{"compound": "VSbO5", "space_group": "C2/c", "system": "at 600 K", "method": "r2SCAN", "isochoric heat capacity [MJ/(m³ K)]": 2.59}
{"compound": "moganite-type AlPO4", "space_group": "P2/c", "system": "at 300 K", "method": "r2SCAN", "isochoric heat capacity [MJ/(m³ K)]": 1.94}
{"compound": "CuV2O6 (copper(II) metavanadate)", "space_group": "C2/c, no. 15", "system": "at a temperature of 300 K", "method": "r2SCAN", "isochoric heat capacity [MJ/(m³ K)]": 2.33}
{"compound": "FeGa2(PO4)3", "space_group": "C2, no. 5", "system": "at a temperature of 300 K", "method": "r2SCAN+U", "isochoric heat capacity [MJ/(m³ K)]": 2.03}
{"compound": "NaHgPO4", "space_group": "Cmcm", "system": "at 300 K", "method": "r2SCAN", "isochoric heat capacity [MJ/(m³ K)]": 2.36}
{"compound": "Ca3Rh(CN)3", "space_group": "P63/m, no. 176", "system": "at a temperature of 300 K", "method": "r2SCAN", "isochoric heat capacity [MJ/(m³ K)]": 1.93}
{"compound": "GeO2", "space_group": "Ama2", "system": "at 300 K", "method": "r2SCAN", "isochoric heat capacity [MJ/(m³ K)]": 1.78}
{"compound": "ScNb3(PO4)6", "space_group": "R3", "system": "at 300 K", "method": "r2SCAN", "isochoric heat capacity [MJ/(m³ K)]": 1.86}
{"compound": "AgS2O7 (silver(II) pyrosulfate)", "space_group": "P-1, no. 2", "system": "at a temperature of 300 K", "method": "r2SCAN", "isochoric heat capacity [MJ/(m³ K)]": 1.78}